formula & space group & functional & result \\
\hline
LiAg$_{9}$ & Pmmm, orthorhombic & DFT-HSE06 & unit-cell volume 175.2 Å³; number of atoms in the cell 10 \\
ZrTi$_{2}$HfO & P4/mmm, tetragonal & DFT-PBEsol & unit-cell volume (5 atoms) 78.80 Å³; volume per atom 15.76 Å³ \\
InCu$_{4}$Ag & P$\bar{6}$m2, hexagonal & MACE-MPA-0 (machine-learned potential) & unit-cell volume 89.27 Å³; number of formula units Z 1 \\
BiIn$_{2}$Se$_{3}$S & C2/m, monoclinic & SevenNet-0 (machine-learned potential) & unit-cell volume (28 atoms) 822.6 Å³; volume per atom 29.38 Å³ \\